DFT results

[r2SCAN with HSE06 band edges] SnZnP14 in #62, substitutional Si on the P site, 8d site (0.02, 0.58, 0.85): unpaired electrons (charge +1) = 0.00, unpaired electrons (charge 0) = 1, unpaired electrons (charge -1) = 0.00
[r2SCAN with HSE06 band edges] TiGeO4 in #65, substitutional Nb on the Ti site (remark: further charges may be stable): unpaired electrons (charge +1) = 0.00, unpaired electrons (charge 0) = 1
[r2SCAN with HSE06 band edges] ScAlN2 in Pmc21, Mg on Al's site: unpaired electrons (charge +2) = 1, unpaired electrons (charge +1) = 0.00, unpaired electrons (charge -1) = 0.00
[r2SCAN with HSE06 band edges] rhombohedral tetraboron carbide, substitutional Al on the C site, 3a position with (x, y, z) = (0, 0, 0): unpaired electrons (charge +1) = 0.00, unpaired electrons (charge 0) = 1, unpaired electrons (charge -1) = 0.00
[r2SCAN with HSE06 band edges] RhBiS in #198, Bi-site vacancy (remark: further charges may be stable): unpaired electrons (charge +2) = 1, unpaired electrons (charge +1) = 0.00, unpaired electrons (charge 0) = 1
[r2SCAN+rVV10 with HSE06 band edges] BaSe3 (barium triselenide) in #113, substitutional Cl on the Se site, 4e (0.19, 0.69, 0.48): unpaired electrons (charge +1) = 0.00, unpaired electrons (charge 0) = 1, unpaired electrons (charge -1) = 0.00
[r2SCAN with HSE06 band edges] cubic pyrochlore yttrium digermanate, substitutional Sb on the Ge site: unpaired electrons (charge +1) = 0.00, unpaired electrons (charge 0) = 1, unpaired electrons (charge -1) = 0.00
[r2SCAN with HSE06 band edges] CaSe2O5 (calcium pyroselenite) in #61, substitutional Li on the Ca site: unpaired electrons (charge +2) = 1, unpaired electrons (charge +1) = 0.00, unpaired electrons (charge 0) = 1, unpaired electrons (charge -1) = 0.00
[r2SCAN with HSE06 band edges] Sr2CaMoO6 in P21/c, Mo vacancy: unpaired electrons (charge -4) = 0.00, unpaired electrons (charge -6) = 0.00
[r2SCAN with HSE06 band edges] MgCu2SiS4 in #121, Si-site vacancy: unpaired electrons (charge +2) = 0.00, unpaired electrons (charge -2) = 2, unpaired electrons (charge -3) = 1, unpaired electrons (charge -4) = 0.00
[r2SCAN with HSE06 band edges] AlInP2 in #122, Al self-interstitial (remark: further charges may be stable): unpaired electrons (charge +3) = 0.00, unpaired electrons (charge +2) = 1, unpaired electrons (charge +1) = 0.00
[r2SCAN+rVV10 with HSE06 band edges] MoWTe2Se2 in #187, Se-site vacancy (remark: further charges may be stable): unpaired electrons (charge 0) = 0.00, unpaired electrons (charge -1) = 1